Calculated properties

The Mössbauer hyperfine parameters of 121Sb in Pd5AlSb (P4/mmm, tetragonal) was studied in r2SCAN, where its Sb Mössbauer shift δ (w.r.t. InSb) equals 0.81 mm/s, its Sb quadrupole interaction eQV_zz equals 0.84 mm/s, its principal EFG component Vzz at the Sb site equals -1.93 ×10²¹ V/m² and its EFG asymmetry (Sb) equals 0.00.
Within PBE0-1/3, C4H7BrINTe2 (Cc, monoclinic) (+2% uniaxial strain along [001], other dimensions held) (remark: doubtful: a control may not isolate what it is meant to, or may not be quite as described) is found to have a calculated bandgap of 4.0 eV.
Li4CoFe3(PO4)4 (Pm, monoclinic) was studied in HSE06, where its size of the largest magnetic moment inside any iron atomic sphere equals 3.46 Bohr magnetons and its size of the largest magnetic moment inside any cobalt atomic sphere equals 2.64 Bohr magnetons.
ZrSeS (P21/m, monoclinic) was studied in r²SCAN+rVV10, where its ΔEf equals -1.7 eV/atom.
Hf3Co2Ga3 (P-62m, hexagonal) was studied in PET-OMat-S (machine-learned potential), where its mean atomic volume equals 17 A^3/atom.
Ni5GaBi (P4/mmm, tetragonal) was studied in r2SCAN, where its orbital-resolved DOS at EF for Ni 3d (eV⁻¹ per Ni atom) equals 0.57, its orbital-resolved DOS at EF for Ga 4s (eV⁻¹ per Ga atom) equals 0.023, its orbital-resolved DOS at EF for Ga 4p (eV⁻¹ per Ga atom) equals 0.19, its orbital-resolved DOS at EF for Bi 6s (eV⁻¹ per Bi atom) equals 0.028 and its orbital-resolved DOS at EF for Bi 6p (eV⁻¹ per Bi atom) equals 0.23.
BZO (I4/mcm, tetragonal) was studied in r2SCAN, where its compression modulus equals 160 GPa.
Zr2Ta3Fe (P63/mmc, hexagonal) was studied in r2SCAN, where its width of the hyperbolic region equals 0.00 eV and its average interband ε₂ between 800 and 2500 nm equals 51.
Within r²SCAN+U, CrHfSnO6 (P-31c, trigonal) is found to have an effective density of states at the valence band edge at 300 K of 4.7e+20 cm^-3, a valence-band separation Ev1 − Ev2 within the VBM spin channel of 0.00 eV and a separation of the valence-band edges of the two spin channels of 0.51 eV.
NiRhPd2 (Cm, monoclinic) was studied in r2SCAN, where its ΔEf equals 0.1 eV/atom.
BaMg4Zn (Pmma, orthorhombic) was studied in r2SCAN, where its compression modulus equals 29 GPa.
Within r²SCAN+rVV10, CuAu(101) on top of NbSi2(11−21) (C40 type) is found to have a reversible work per unit area to separate the interface into two free surfaces of 2.70 J m⁻², a Wad (capped at 2γ_metal) of 2.70 J m⁻², a Young's contact angle of 23 ° and an interfacial distance of 1.87 angstrom.